{"formula": "Na4Al3Ge3O12Br", "sg": "P-43n", "xc": "r²SCAN", "maximum longitudinal piezoelectric modulus e [C/m2]": 0.26, "longitudinal d_max [pC/N]": 4.2, "maximum shear piezoelectric charge constant [pC/N]": 7.3, "hydrostatic d coefficient magnitude [pC/N]": 0.0, "piezoelectric voltage constant g33 maximized over crystal orientation [mV m/N]": 89.7, "max. thickness-mode k² [%]": 1.5}
{"formula": "AsIn3Te4Zn", "sg": "No. 1", "xc": "r2SCAN+rVV10 and r2SCAN", "maximum longitudinal piezoelectric modulus e [C/m2]": 0.18, "longitudinal d_max [pC/N]": 3.1, "maximum shear piezoelectric charge constant [pC/N]": 4.9, "hydrostatic d coefficient magnitude [pC/N]": 1.2, "piezoelectric voltage constant g33 maximized over crystal orientation [mV m/N]": 28.7, "max. thickness-mode k² [%]": 0.4}
{"formula": "Al2Se3TeZn", "sg": "No. 1", "xc": "r2SCAN+rVV10 and r2SCAN", "maximum longitudinal piezoelectric modulus e [C/m2]": 0.16, "longitudinal d_max [pC/N]": 2.0, "maximum shear piezoelectric charge constant [pC/N]": 3.2, "hydrostatic d coefficient magnitude [pC/N]": 0.6, "piezoelectric voltage constant g33 maximized over crystal orientation [mV m/N]": 25.9, "max. thickness-mode k² [%]": 0.3}
{"formula": "RhSnSbO6", "sg": "P42nm", "xc": "r²SCAN", "maximum longitudinal piezoelectric modulus e [C/m2]": 0.08, "longitudinal d_max [pC/N]": 0.3, "maximum shear piezoelectric charge constant [pC/N]": 0.4, "hydrostatic d coefficient magnitude [pC/N]": 0.1, "piezoelectric voltage constant g33 maximized over crystal orientation [mV m/N]": 2.7, "max. thickness-mode k² [%]": 0.0}